Formula & Symmetry & Method & Remark & Electronic thermal conductivity by Wiedemann Franz at 300 K (PBEsol) [W/(m K)] & Bulk over shear modulus & Longitudinal sound speed [km/s] & Transverse sound speed [km/s] & Mean sound speed [km/s] & Debye temperature [K] & Minimum lattice thermal conductivity [W/(m K)] \\
\hline
MnCo$_{3}$Ga$_{4}$ & P4/mmm, #123 & DFT (r2SCAN) & metallic, and in good metals electrons carry most of the heat & 67 & 2.04 & 5.28 & 2.87 & 3.21 & 415 & 1.2 \\